Tl6SCl4 [P4/mnc], (100) surface, ending in Tl (out of TlCl2) over 2 Cl (out of TlCl2) and Tl | r2SCAN+rVV10 | tensile surface stress τ averaged over in-plane directions -0.3 N/m
CaIr2Si2 [I4/mmm], (103) surface, ending in Ir over Si | DFT (r2SCAN) | tensile surface stress τ averaged over in-plane directions -0.3 N/m
BaSrAg3 intermetallic [Cmcm], (010) facet, terminated by Sr over Ag | DFT (r2SCAN) | tensile surface stress τ averaged over in-plane directions 0.5 N/m
tantalum selenide TaSe4 [P4/mcc], (100) facet, terminated by Se over Se and Ta | DFT (r2SCAN) | tensile surface stress τ averaged over in-plane directions 0.0 N/m
RuRhGa2 intermetallic [Fm-3m], (111) facet, terminated by half a plane of Rh over Ga | DFT (r2SCAN) | tensile surface stress τ averaged over in-plane directions 2.5 N/m
LaPd intermetallic [Cmcm], (010) facet, terminated by La over Pd | DFT (r2SCAN) | tensile surface stress τ averaged over in-plane directions 1.5 N/m
Ti3Ni4 intermetallic [R-3], (11-20) facet, terminated by half a plane of Ni over Ti | DFT (r2SCAN) | tensile surface stress τ averaged over in-plane directions 1.7 N/m
samarium ruthenium germanide SmRu2Ge2 [I4/mmm], (103) facet, terminated by Ru over Ge | DFT (r2SCAN) | tensile surface stress τ averaged over in-plane directions 0.7 N/m
PrCo2In intermetallic [Pmma], (001) facet, terminated by In over Pr | DFT (r2SCAN) | tensile surface stress τ averaged over in-plane directions 0.8 N/m
(102)-oriented Sr2CuMnO3S surface [P4/nmm], terminated by O over Mn (out of SrMnO), SrO (out of SrMnO) and Cu | DFT (r2SCAN) | tensile surface stress τ averaged over in-plane directions 1.0 N/m
La4Ni2Zn3 intermetallic [P2/m], (10-1) facet, terminated by half a plane of Zn over La | DFT (r2SCAN) | tensile surface stress τ averaged over in-plane directions 0.0 N/m
(001)-oriented ZrP2S8 surface [P-4n2], terminated by half a plane of S over P | r2SCAN+rVV10 | tensile surface stress τ averaged over in-plane directions 0.0 N/m
Co23B6 [Fm-3m], (111) surface, ending in 3 Co over 3 Co and 3 B | DFT (r2SCAN) | tensile surface stress τ averaged over in-plane directions 1.4 N/m
chromium vanadium selenide CrV3Se6 [P-1], (30-2) facet, terminated by CrV3Se6 over CrV3Se6 | DFT (r2SCAN) | tensile surface stress τ averaged over in-plane directions -0.1 N/m
(100)-oriented rock-salt lanthanum arsenide surface, terminated by LaAs over LaAs | r2SCAN+rVV10 | tensile surface stress τ averaged over in-plane directions 1.0 N/m
SrPd2Al5 intermetallic [Immm], (100) facet, terminated by SrPd2Al5 over SrPd2Al5 | DFT (r2SCAN) | tensile surface stress τ averaged over in-plane directions 1.1 N/m
scandium iron germanide ScFe6Ge4 [R-3m], (10-11) facet, terminated by half a plane of Sc over FeGe | DFT (r2SCAN) | tensile surface stress τ averaged over in-plane directions 1.6 N/m
(100)-oriented BiMnS2Cl surface [Pnma], terminated by half a plane of S over Bi | DFT (r2SCAN) | tensile surface stress τ averaged over in-plane directions 0.2 N/m
(110)-oriented K2GeAs2 surface [Ibam], terminated by K over As | r2SCAN+rVV10 | tensile surface stress τ averaged over in-plane directions 0.1 N/m
Ba5As3 [P63/mcm], (10-11) surface, ending in Ba over As | r2SCAN+rVV10 | tensile surface stress τ averaged over in-plane directions 0.2 N/m
(010)-oriented nickel trialuminide surface [Pnma], terminated by Al over NiAl | DFT (r2SCAN) | tensile surface stress τ averaged over in-plane directions 1.1 N/m
(10-11)-oriented C14 Laves phase TiFe2 surface [P6_3/mmc], terminated by half a plane of Fe over TiFe | DFT (r2SCAN) | tensile surface stress τ averaged over in-plane directions 1.6 N/m
(101)-oriented marcasite-type iron diphosphide surface, terminated by P over Fe | DFT (r2SCAN) | tensile surface stress τ averaged over in-plane directions 0.5 N/m
terbium chromate(V) [I4_1/amd], (110) facet, terminated by 2 O over TbCr, pattern: 1 of 2 that end so | DFT (r2SCAN) | tensile surface stress τ averaged over in-plane directions 1.4 N/m